Calculated properties

Formula & Space group & Case & Functional & Electron conductivity mass m*c from the HSE06 band structure [m_0] \\
\hline
Sc2TeSe2 & Immm & - & a thermal average over PBEsol's bands (fitted to HSE06's) & 0.437 \\
AgScO2 & P63/mmc & carriers: electrons & a thermal average over PBEsol's bands (fitted to HSE06's) & 0.622 \\